- Ag2MgScF7 [Imm2]: r²SCAN absolute value of the nuclear quadrupole coupling constant of scandium 11.8 MHz, highest-frequency Sc NQR line 2.43 MHz
- NaCuNpBr6 [P-31c]: r2SCAN+U+rVV10 absolute value of the nuclear quadrupole coupling constant of copper 1.41 MHz, highest-frequency Cu NQR line 0.707 MHz, principal component of the electric field gradient at the bromine site -12.1 ×10²¹ V/m², η of the EFG at Br 0.38, absolute value of the nuclear quadrupole coupling constant of bromine 90.2 MHz, highest-frequency Br NQR line 46.1 MHz
- Cu2NiO4 [Fdd2]: r2SCAN+U absolute value of the nuclear quadrupole coupling constant of nickel 21.9 MHz, highest-frequency Ni NQR line 11.0 MHz
- monoclinic Sr2Zn(OH)6 [P2_1/c]: r²SCAN absolute value of the nuclear quadrupole coupling constant of zinc 24.3 MHz, highest-frequency Zn NQR line 7.13 MHz